First-principles data

HSE06 predicts that chalcopyrite silver aluminium selenide (-1% uniaxial strain parallel to [001]) has a mean ε_trans of 0.391 %.
HSE06 gives ordered ZnS0.5Te0.5 (space group P3m1, No. 156) (+1% uniaxial strain parallel to [11-20]) a mean ε_trans of -0.275 %.
HSE06 predicts that Ba2SrI6 (space group P-62m) (-0.8% uniaxial strain along [11-20]) has a mean ε_trans of 0.311 %.
r2SCAN predicts that LaCr2Si2C (space group P4/mmm) (+1% uniaxial strain along [001]) has a mean ε_trans of -0.154 %.
r2SCAN gives IrAgCu2Al4 (space group P3m1, No. 156) (-1.6% uniaxial strain parallel to [0001]) a mean ε_trans of 0.327 %.
r2SCAN predicts that CuNb2S5O (space group P1, No. 1) (+1.5% uniaxial strain parallel to [010]) has a mean ε_trans of -0.411 %.
PBEsol gives MnFe4Co4Ni (space group P4mm, No. 99) (+1.5% uniaxial strain parallel to [110]) a mean ε_trans of -0.561 %.